{"formula": "triclinic KSb2Se4", "sg": "No. 2", "xc": "r2SCAN+rVV10", "E_above_hull [meV atom⁻¹]": 0.0, "cohesive energy (E_coh) [eV/atom]": 3.05, "density ρ [g/cc]": 4.87, "energy of formation including the spin-orbit interaction [eV/atom]": -0.570}
{"formula": "orthorhombic Na2SrMgBi2", "sg": "No. 26", "xc": "r2SCAN+rVV10", "computed smallest valence-to-conduction band separation at the same k-point [eV]": 0.49, "computed fundamental gap including spin–orbit effects [eV]": 0.00}
{"formula": "Cu4Hf2Se5S", "sg": "Pm", "xc": "DFT (PBEsol)", "remark": "doubtful: the gap is so narrow that the bands may be inverted", "reciprocal of the direction-averaged inverse hole effective mass [mₑ]": 0.337}
{"formula": "monoclinic Cu3GaAl2Se6(001) surface", "sg": "No. 5", "case": "top layer CuGaSe2, then CuAlSe2 and CuGaSe2, from the bulk band edges", "xc": "hybrid DFT (HSE06)", "surface ionization potential [eV]": 5.78}
{"formula": "tetragonal BaO2", "sg": "I4/mmm", "case": "self-trapped hole", "xc": "DFT (r2SCAN)", "stabilisation energy of the self-trapped state [eV]": 0.93, "level position above the VBM [eV]": 2.15, "lattice distortion energy [eV]": 1.22, "barrier height for site-to-site hopping [eV]": 0.37}
{"formula": "cubic LiCa4B3N6", "sg": "No. 229", "xc": "hybrid DFT (HSE06)", "computed smallest valence-to-conduction band separation at the same k-point [eV]": 4.19}
{"formula": "L12 Fe3Ge", "xc": "DFT (PBEsol)", "magnetic moment [μB/atom]": 1.56, "experiment": "saturation moment per atom = 1.65 μB (cubic L1_2 (ε1), 0 K)"}
{"formula": "tetragonal SrCuOF", "sg": "No. 129", "xc": "DFT (PBEsol)", "mean atomic volume [Å³/atom]": 13.3}
{"formula": "PbY2Si2Se8", "sg": "Cc", "xc": "r2SCAN+rVV10", "K_0 [GPa]": 43}
{"formula": "rock-salt CdS", "case": "(111)-plane biaxial strain: +3.6%, cell clamped out of plane", "xc": "SCAN+rVV10", "strain energy [meV atom⁻¹]": 29.35, "mean in-plane stress (negative in compression) [GPa]": 6.202}
{"formula": "rhombohedral MgB9N", "sg": "No. 166", "xc": "DFT (r2SCAN)", "constant-volume temperature coefficient of the bandgap at 300 K [meV/K]": -0.35, "electron-phonon zero-point renormalization of the band gap (fixed lattice) [meV]": -198, "phonon-induced band gap shift at 300 K (fixed lattice, including zero-point motion) [meV]": -258}
{"formula": "tetragonal MgIn2SnAs4", "sg": "No. 121", "case": "under 0.5 GPa pressure", "xc": "hybrid DFT (HSE06)", "mean atomic volume [Å³/atom]": 27.8}